First-principles data

Calculations on non-crystalline (Hf$_{0.73}$Si$_{0.27}$)O$_{2}$ with r2SCAN with HSE06's shift (remark: a learned potential made the glass) yield a calculated optical gap E$_{opt}$ from Tauc extrapolation of 5.705 eV and a refractive index at 633 nm of 1.940.
Calculations on ordered CaAuAs$_{0.5}$P$_{0.5}$ (space group P3m1) ([0001]–[11$\bar{2}$0] shear strain: +5.4%) with PET-MAD-S 1.6 (machine-learned potential) (remark: doubtful) yield a strain energy per atom of 5.087 meV/atom and a σ$_{shear}$ of 1.407 GPa.
Calculations on CsBaCuBr$_{4}$ (space group P2$_{1}$/m) with r2SCAN+rVV10 yield a volume of 33.0 A^3/atom.
Calculations on Hf$_{2}$TiNi$_{2}$ (space group P4/mbm) with DFT (r2SCAN) yield a ħω_p of 2.43 eV, an RMS Fermi velocity of 1.91 ×10⁵ m/s, a ρ$_{0}$ × λ of 17.6 ×10⁻¹⁶ Ω m², a minimum plasma frequency of 2.04 eV, a largest principal plasma frequency of 3.07 eV and a resistivity scaling figure of merit ρλ for the best axis of 11.6 ×10⁻¹⁶ Ω m².
With hybrid DFT (HSE06), we obtain for B$_{Si}$ in non-crystalline SiN$_{1.333}$ (remark: this method missed its lab check in oxides; a learned potential made the glass; only 2 of 6 sites gave a value) a σ of the vertical level E − E$_{V}$ over sites, q = -1 → 0 of 0.19 eV.
Calculations on YNi3CuAl (space group P2/m) with DFT (r2SCAN) yield an absorption cross section per unit volume of a small sphere in water from 400 to 700 nm of 21 μm²/μm³ and an absorption cross section per unit volume of a small sphere in water from 700 to 1350 nm of 4.9 μm²/μm³.
With hybrid DFT (HSE06), we obtain for the (01$\bar{1}$2) face of delafossite YCuO$_{2}$ (space group R$\bar{3}$m) (terminated by O over YCu, from the bulk band edges) a surface electron affinity of 1.45 eV.
Calculations on Pd2GeO6 (space group Pnnm) with DFT (r2SCAN) yield a shear modulus G of 96.9 GPa, an elastic modulus of 247 GPa, a Poisson ratio (ν) of 0.27, a mass density of 6.78 g/cc, a modulus of hydrostatic compression of 167 GPa and a Ranganathan–Ostoja-Starzewski anisotropy index of 0.83.
With DD-RSH-CAM, we obtain for O vacancy in KAgO (space group I4/mmm) (remark: further charges may be stable) a (+1/0) CTL above the VBM of 1.72 eV and a (+1/0) CTL below the CBM of 2.53 eV.
With DFT-PBEsol, we obtain for BePbSn2Te4 (space group P2/m) (remark: without LO-TO splitting) a highest-frequency Γ mode without LO–TO splitting of 176 cm⁻¹.
With DFT (r2SCAN), we obtain for Li$_{2}$PtP (space group R3m) a reflectance at 450 nm of 36 %, a reflectance at 550 nm of 49 %, a reflectance at 633 nm of 56 % and a reflectance at 650 nm of 56 %.
Calculations on FeP$_{2}$ (001) covered by MnTiO$_{3}$ (01$\bar{1}$2) with r2SCAN+rVV10 yield a work of separation of 1.89 J/m2, a minimum distance across the interface d$_{min}$ of 1.71 Å and an interfacial dipole of -1.03 eV.
Calculations on RhIrPt (space group I4mm) with DFT (r2SCAN) yield a V$_{zz}$ at the Rh nucleus of -1.57 ×10²¹ V/m² and an EFG asymmetry parameter η at the Rh site of 0.00.
With r2SCAN+rVV10, we obtain for CuAl (10$\bar{1}$) covered by SiTe$_{2}$ (01$\bar{1}$1) a work of separation of 0.83 J/m2, a minimum distance across the interface d$_{min}$ of 2.38 Å and a work function difference (film minus the substrate) of -0.07 eV.
With r2SCAN+DMFT at 600 K with a fixed double counting, paramagnetic, we obtain for RuRe$_{2}$O$_{6}$ (space group Pbcn) (double counting: fixed, bands: r2scan, kelvin: 600) a DMFT gap in the paramagnetic phase of 0.0 eV, a DMFT mass enhancement of 1.23, a Sommerfeld coefficient γ per formula unit from DMFT of 12.3 mJ/(mol K²), a DMFT long-time local moment along one axis in the paramagnetic state, maximum over sites of 0.26 Bohr magnetons and a highest DMFT-calculated instantaneous local moment along the quantization axis of 1.39 Bohr magnetons.
Calculations on Ag$_{2}$NiVS$_{4}$ (space group P$\bar{4}$2m) with DFT (r2SCAN) yield a per-atom electron population of the occupied Ag(4d) states of 9.7, a centre of gravity of the occupied Ag 4d states with respect to the top of the valence band of -4.29 eV, a per-atom electron population of the occupied Ni(3d) states of 8.6, a centre of gravity of the occupied Ni 3d states with respect to the top of the valence band of -2.30 eV, a per-atom electron population of the occupied V(3d) states of 3.9 and a centre of gravity of the occupied V 3d states with respect to the top of the valence band of -3.19 eV.